La-Cu-In compound La6CuIn2 (P-62m)
functional: DFT-r2SCAN
bare plasma frequency ωpl: 1.85 eV
rms Fermi velocity ⟨v_F²⟩^(1/2): 2.19 ×10⁵ m/s
interconnect figure of merit ρλ: 36.5 ×10⁻¹⁶ Ω m²
smallest intraband plasma frequency: 1.28 eV
ωp,max: 2.64 eV
best-axis ρλ: 20.0 ×10⁻¹⁶ Ω m²

ordered CdSe0.5Te0.5 (P4/nmm), uniaxially strained by -1.5% along [100]
functional: DFT (LDA)
DOS within ~0.2 eV of EF: 0.386 states/eV per atom

CaCu2F8 (calcium copper fluoride) (I422)
functional: DFT-r2SCAN
remark: signs depend on the cell's orientation
Pockels tensor component r41: -0.84 pm/V

Sc-Mg-Ag compound Sc3Mg3Ag2 (Pmmm)
functional: DFT-r2SCAN
calculated energy gap: 0.00 eV

In4Ti3Br12 (indium titanium bromide) (Cm)
functional: r²SCAN+U+rVV10
remark: has imaginary modes; may be too low, without LO-TO splitting
maximum phonon wavenumber: 290 cm⁻¹

Rh2CoSb (I4/mmm)
functional: DFT-r2SCAN
remark: has imaginary modes; without LO-TO splitting
highest phonon wavenumber at q = 0 (without LO–TO splitting): 224 cm⁻¹

Rb4K2SbAs (P-6m2)
functional: r²SCAN+rVV10 shifted to the HSE06 gap
calculated absorption edge offset above Eg: 0.24 eV
direct absorption onset at α = 10 μm⁻¹: 1.85 eV
optical absorption coefficient for vertical transitions at a wavelength of 589 nm: 34 per μm
maximum theoretical PV efficiency for a 0.5-micrometer-thick absorber (direct absorption only): 17.8 %

Mg2ZrO4 (magnesium zirconium oxide) (C2/m), conduction electrons
functional: HSE06 with spin–orbit coupling
peak thermoelectric power factor per relaxation time at 300 K: 4.9 ×10¹⁰ W/(m K² s)
peak thermoelectric power factor per relaxation time at 600 K: 16 ×10¹⁰ W/(m K² s)
peak thermoelectric power factor per relaxation time at 900 K: 28 ×10¹⁰ W/(m K² s)

NbTa5C6 (P-3m1)
functional: DFT-PBEsol
softest optical mode frequency at q = 0 (negative if unstable): 82.77 cm⁻¹
ρph(300 K) in the ab plane: 17.06 μΩ-cm
c-axis electron-phonon resistivity at 300 K: 17.80 μΩ-cm
electron-phonon coupling constant λ: 0.769
electronic mean free path at T = 300 K: 4.474 nm

NbWSSe3 (P3m1)
functional: optPBE-vdW
softest optical mode frequency at q = 0 (negative if unstable): 18.07 cm⁻¹

La-Rh-Ir compound La3Rh2Ir7 (R-3m)
functional: DFT-r2SCAN
average atomic basin volume of lanthanum from Bader analysis: 19.0 Å^3
average atomic basin volume of rhodium from Bader analysis: 15.5 Å^3
average atomic basin volume of iridium from Bader analysis: 18.9 Å^3

Y-Mg-Pt-Al compound YMg2Pt4Al (R-3m)
functional: DFT-r2SCAN
reflectance (λ = 450 nm): 56 %
reflectance (λ = 550 nm): 64 %
reflectance (λ = 633 nm): 72 %
reflectance (λ = 650 nm): 72 %

Zr3SSe3Te2 (P3m1)
functional: r²SCAN+D3(BJ)
softest optical mode frequency at q = 0 (negative if unstable): 19.27 cm⁻¹

Sr2PtHfO6 (strontium platinum hafnium oxide) (Fm-3m)
functional: DFT-r2SCAN
CBM effective mass: 0.51 m₀

fcc Cu (111) contact to monoclinic Ga4GeO8 (20-1)
functional: r²SCAN+rVV10 with HSE06 band edges
remark: this method failed a lab check: a barrier's change between two metals on one substrate
n-type Schottky barrier: -0.22 eV
p-type Schottky barrier: 4.47 eV

Sr3LaY3O9 (R3), on the lattice of Ba3LaY3O9
functional: DFT-r2SCAN
softest optical mode frequency at q = 0 (negative if unstable): 32.65 cm⁻¹
mean high-frequency relative permittivity: 3.668
long-wavelength refractive index n∞ averaged over polarisation directions: 1.915
Δn (ne − no): 0.015

Cd4Hg4Se2TeS5 (Cm)
functional: DFT-r2SCAN
mixing enthalpy with respect to P3m1 Cd2Hg2SeTe3 and P3m1 Cd2Hg2SeS3: 4.354 meV atom⁻¹

K3ScSi2O7 (P63/mmc)
functional: DFT-r2SCAN
effective mass of holes in the a–b plane: 1.3 m₀

low-cristobalite GaPO4
functional: DFT-r2SCAN
electron–LO-phonon coupling constant αe: 2.06
stabilisation energy of the electron polaron: 154 meV
m*_pol (electron): 0.79 m₀
effective longitudinal optical phonon frequency: 73 meV

Gd2SnS5 (gadolinium tin sulfide) (Pbam)
functional: DFT-r2SCAN
largest sphere-integrated spin magnetisation: 6.98 Bohr magnetons
relative energy of the lowest-lying non-altermagnetic spin structure (lowest altermagnet taken as zero): -3.8 meV per magnetic atom

YSb5O12 (R-3m), T = 300 K
functional: DFT-r2SCAN
percentage ratio of third-order to harmonic forces under classical thermal sampling: 14
four-phonon scattering as a percentage of all scattering of heat-carrying phonons: 19
percentage of κ_lat carried by phonon coherences: 40

ScCr6Si6 (scandium chromium silicide) (P6/mmm)
functional: DFT-r2SCAN
Re(ε) at 633 nm: 3.7
imaginary relative permittivity (2nk) at 633 nm: 18

diamond cubic Si, vacancy (V_Si)
functional: r²SCAN with HSE06 band edges
remark: In silicon so small a cell misses the pairing of the vacancy's bonds, so +1 comes out stable, which it isn't, and in r2SCAN the levels were 0.4 eV off
E_ZPL (electron capture, initial charge +1): 0.64 eV
lattice reorganization energy λ (e⁻ capture, initial q = +1): 0.32 eV
average phonon energy ⟨ħω⟩ for electron trapping at a defect of charge +1: 28 meV
lower bound on the HR factor for electron capture at charge +1: 11.2
classical electron capture barrier ΔEb (initial charge +1): 0.08 eV
vertical emission energy for radiative electron capture by the +1 state: 0.33 eV

Bi6TeO12(21-34) slab (R-3), 2 O termination above 2 O and Bi6TeO4, from the bulk band edges
functional: DFT-r2SCAN
VBM depth below vacuum: 6.00 eV